Computed values

Crystal	Space group	System	Method	Remark	Result	observed
O4Sr2V	#14	-	r2SCAN+U	-	Curie Weiss temperature 2.0 K	O4Sr2V (phase not stated): Curie-Weiss temperature -19.8 K (powder, fit 10-70 K, below the transition, 50 kOe, Curie-Weiss fit of susceptibility)
BaMnP2Ru	#119	-	r2SCAN meta-GGA	-	magnetisation 0.27 T; spin polarisation at Fermi level -1 %	-
Ti2CoNiGe2	Pmc21	-	r2SCAN meta-GGA	-	bulk modulus 175 GPa	-
C4NbTa2Ti(110) surface	#123	thickness t = 6.6 Å	HSE06 hybrid DFT	-	computed band gap 0.00 eV	-
R-3m PdCoO2(01-12)/F-43m TiNiSn(110) stack	-	-	r2SCAN+rVV10	this method failed a lab check: work of separation	work of separation 3.26 J/m²	-
brownmillerite Sr2In2O5	Ima2	-	r2SCAN with spin–orbit coupling	-	undoped Seebeck coefficient (a, 900 K) -935 μV/K; undoped Seebeck coefficient (b, 900 K) -279 μV/K; undoped Seebeck coefficient (c, 900 K) -31 μV/K	-
PtSbTm	#216	Sb-site vacancy (V_Sb), growth conditions giving the lowest defect formation energy	r2SCAN with HSE06 band edges	-	formation energy with Fermi level in mid gap 3.15 eV	-
S3SeSnTi	#6	-	rVV10	-	lowest optical phonon at the zone centre (negative if imaginary) -72.70 cm⁻¹	-